Simulation summary

Compound & Symmetry & Theory & Result \\
\hline
Ag2Al6AsP3S4 & P2/m, no. 10 & r2SCAN meta-GGA & unit-cell volume 685.1 Å³; number of atoms in the cell 32 \\
SrMgAg & Fmmm, no. 69 & DFT (PBEsol) & volume of the unit cell (Z = 8) 660.4 Å³ \\
langasite-type Sr3Ga2Ge4O14 & - & r2SCAN meta-GGA & cell volume (23 atoms) 298.8 Å³ \\
Sc3SiO & Pm-3m & r2SCAN meta-GGA & unit cell volume 79.62 Å³; number of atoms in the cell 5 \\
Na3BiO4 & P2/c, no. 13 & r2SCAN meta-GGA & unit cell volume 206.2 Å³; number of atoms in the cell 16 \\
Bi2BrI5 & Cm, no. 8 & PBE+D3(BJ) & conventional cell volume 662.0 Å³; number of formula units Z 2; volume per atom 41.37 Å³ \\
Ni2Si & P-62m & DFT (PBEsol) & volume of the unit cell 95.87 Å³; number of atoms in the cell 9; volume per atom 10.65 Å³ \\
NbRh & P21/m & r2SCAN meta-GGA & unit-cell volume 63.35 Å³; number of atoms in the cell 4; volume per atom 15.84 Å³ \\
Y2GaBi & Cmcm & r2SCAN+rVV10 & unit cell volume (16 atoms) 441.4 Å³ \\
TaNb2Al & P4/mmm & r2SCAN+SOC & unit-cell volume (4 atoms) 69.65 Å³; volume per atom 17.41 Å³ \\
CSi7 & Amm2 & MEAM (force field) & unit cell volume 283.3 Å³; number of formula units Z 2; volume per atom 17.71 Å³ \\
Ga2AlN3 & P3m1 & r2SCAN meta-GGA & conventional cell volume (12 atoms) 132.6 Å³ \\
Ni2AuCu & I-4m2, no. 119 & EAM (force field) & conventional cell volume (Z = 2) 100.7 Å³; volume per atom 12.59 Å³ \\
HfRh3B & Pm-3m, no. 221 & CHGNet 0.3.0 (machine-learned potential) & volume of the unit cell 70.33 Å³; number of formula units Z 1; volume per atom 14.07 Å³ \\
Mo3SnS7Se & P3m1, no. 156 & rVV10 & cell volume (Z = 1) 239.7 Å³; volume per atom 19.97 Å³ \\
ScMg2Cu & I4/mmm, no. 139 & r2SCAN meta-GGA & volume of the conventional unit cell (Z = 4) 312.5 Å³ \\
Ti4SiN3 & P6_3/mmc, no. 194 & r2SCAN meta-GGA & conventional cell volume (16 atoms) 174.2 Å³ \\
CdIrF6 & R-3 & r2SCAN meta-GGA & unit-cell volume (hexagonal axes, 24 atoms) 335.3 Å³ \\
La2TiRh4Sb3 & P-4m2, no. 115 & r2SCAN meta-GGA & volume of the conventional unit cell (Z = 1) 211.2 Å³ \\
In2SeS & Pmn21 & r2SCAN+D3(BJ) & conventional cell volume 449.3 Å³; number of formula units Z 4 \\
CrRu & Pm-3m & DFT (PBEsol) & unit cell volume (Z = 1) 25.47 Å³ \\
CsCl-type CaCd & - & PBE+D3 & unit cell volume 54.99 Å³; number of atoms in the cell 2 \\
LiZn2AlO4 & I-42m, no. 121 & r2SCAN+D4 & cell volume (16 atoms) 173.5 Å³ \\
diamond (C) & - & WC & cell volume (8 atoms) 45.94 Å³ \\